DFT results

| Compound | Space group | Functional | Result |
|---|---|---|---|
| HfZr2Zn | P4/mmm | r²SCAN | volume of the conventional unit cell 83.24 Å³; number of atoms in the cell 4 |
| Hf2TiMo3C2 | P3m1 | PBEsol | volume of the conventional unit cell 116.8 Å³; number of atoms in the cell 8; volume per atom 14.60 Å³ |
| Cd3HgSeTe3 | Cm | PET-OMAD-S (machine-learned potential) | volume of the conventional unit cell 524.7 Å³; number of formula units Z 2 |
| TaFePt6 | P4/mmm | r²SCAN | volume of the conventional unit cell (Z = 1) 121.3 Å³ |